{"compound": "alpha-aluminium oxide", "system": "substitutional N on the O site next to substitutional C on the Al site (N_O–C_Al)", "method": "HSE06 hybrid DFT", "remark": "C_Al–N_O(+4) has rearranged away from the named sites", "binding energy (positive if they attract) (C_Al(+1) + N_O(+3) → C_Al–N_O(+4)) [eV]": 2.75}